formula	space group	method	result
tetragonal Zr4TaN4	I4/m	DFT (r2SCAN)	unit cell volume (Z = 2) 233.2 Å³; volume per atom 12.96 Å³
tetragonal Fe4CoAlB2	I4/mcm	DFT (r2SCAN)	unit cell volume (Z = 4) 324.5 Å³
Eu2Os5GaSi8	I4/mmm	PBE+U	unit cell volume 498.9 Å³; number of formula units Z 2; volume per atom 15.59 Å³
tetragonal Cd2MgS3	I-4m2	PET-OMat-S+D3(BJ) (machine-learned potential)	unit cell volume 289.9 Å³; number of formula units Z 2; volume per atom 24.16 Å³
wadeite-type K2HfSi3O9	-	hybrid DFT (HSE06)	unit cell volume 427.2 Å³; number of atoms in the cell 30
tetragonal WNi8	I4/mmm	hybrid DFT (HSE06)	unit cell volume (18 atoms) 196.5 Å³
monoclinic InSc3O6	Cm	DFT (PBE)	unit cell volume (20 atoms) 252.3 Å³
cubic ScRhS	F-43m	DFT (PBEsol)	unit cell volume (12 atoms) 200.3 Å³
Lu4NiCd	F-43m	DFT (PBEsol)	unit cell volume (Z = 16) 2176 Å³; volume per atom 22.66 Å³
HfTi2ZrO	P4/mmm	DFT (PBEsol)	unit cell volume (5 atoms) 78.80 Å³
trigonal ordered InP0.5As0.5	P3m1	PBEsol+D3(BJ)	unit cell volume 105.3 Å³; number of atoms in the cell 4
trigonal PtRh2	P-3m1	DFT (LDA)	unit cell volume 41.32 Å³; number of formula units Z 1; volume per atom 13.77 Å³